{"compound": "Fr2NbBr5Cl", "space_group": "#107", "method": "r2SCAN+rVV10", "average net Bader charge per Fr atom [e]": 0.87, "average net Bader charge per Nb atom [e]": 2.02, "average net Bader charge per Br atom [e]": -0.62, "average net Bader charge per Cl atom [e]": -0.63}
{"compound": "ScMnCu4In2", "space_group": "#123", "method": "DFT-r2SCAN", "average net Bader charge per Sc atom [e]": 1.50, "average net Bader charge per Mn atom [e]": 0.67, "average net Bader charge per Cu atom [e]": -0.52, "average net Bader charge per In atom [e]": -0.05}
{"compound": "Rb2RaTa2O7", "space_group": "#139", "method": "DFT-r2SCAN", "average net Bader charge per Rb atom [e]": 0.85, "average net Bader charge per Ra atom [e]": 1.61, "average net Bader charge per Ta atom [e]": 2.96, "average net Bader charge per O atom [e]": -1.32}
{"compound": "cobalt metaphosphate (CoP2O6)", "space_group": "#15", "method": "r2SCAN+U", "average net Bader charge per Co atom [e]": 1.53, "average net Bader charge per P atom [e]": 3.89, "average net Bader charge per O atom [e]": -1.55}
{"compound": "CaAgGa2Al", "space_group": "I-4m2", "method": "DFT-r2SCAN", "average net Bader charge per Ca atom [e]": 1.40, "average net Bader charge per Ag atom [e]": -0.66, "average net Bader charge per Ga atom [e]": -0.93, "average net Bader charge per Al atom [e]": 1.12}
{"compound": "Tm2RuB6", "space_group": "#55", "method": "DFT-r2SCAN", "average net Bader charge per Tm atom [e]": 1.69, "average net Bader charge per Ru atom [e]": -0.03, "average net Bader charge per B atom [e]": -0.56}
{"compound": "alluaudite-type KCu4(AsO4)3", "method": "r2SCAN+U", "average net Bader charge per K atom [e]": 0.85, "average net Bader charge per Cu atom [e]": 1.30, "average net Bader charge per As atom [e]": 2.82, "average net Bader charge per O atom [e]": -1.21}
{"compound": "K4EuSi3O9", "space_group": "#40", "method": "DFT-r2SCAN", "average net Bader charge per K atom [e]": 0.85, "average net Bader charge per Eu atom [e]": 1.63, "average net Bader charge per Si atom [e]": 3.30, "average net Bader charge per O atom [e]": -1.66}